DFT results

Task: estimate the TASK result for InO(NO3) in #148.
Answer: calculated excess of the least direct gap over the band gap in TASK 0.04 eV

Task: estimate the TASK result for chalcopyrite AgGaSe2 in I-42d.
Answer: calculated excess of the least direct gap over the band gap in TASK 0.00 eV